LDA+SOC run on LiMgCoPb [F-43m] finished: DOS within ~0.2 eV of E_F = 0.710 states/eV per atom
r2SCAN run on AlPdZr4 [I422] finished: mean Bader atomic volume of zirconium = 19.7 Å3, mean Bader atomic volume of palladium = 25.2 Å3, mean Bader atomic volume of aluminum = 18.9 Å3
r2SCAN+U run on BaPuTi2O6 [P4/mmm] finished: ε″ (interband, 3 eV) = 0.60, ε″ (interband, 5 eV) = 5.2
r2SCAN run on BiCo2Sc8 [C2/m] finished: magnitude of the Co spin magnetic moment with spin-orbit coupling = 0.93 Bohr magnetons
r2SCAN run on (100)-oriented CaO4Sr surface [C2], terminated by a half-occupied layer of O over O, from the bulk band edges finished: VBM depth below vacuum = 5.87 eV
r2SCAN+rVV10 run on (011)-oriented Ag2AsCuS4 surface [Pc] finished: surface energy per unit area = 0.34 J m⁻²
r2SCAN run on CuLa4Ni3 [Pmm2] (remark: metallic, and in good metals electrons carry most of the heat) finished: bulk/shear modulus ratio = 5.04, longitudinal speed of sound = 3.07 km s⁻¹, shear sound velocity = 1.22 km s⁻¹, v_m = 1.38 km s⁻¹, Debye temperature (Θ_D) = 144 K, theoretical minimum κ_L = 0.38 W/m-K
r2SCAN run on Cs2HgSnSe2S2 [C2/c] finished: bulk modulus B = 21 GPa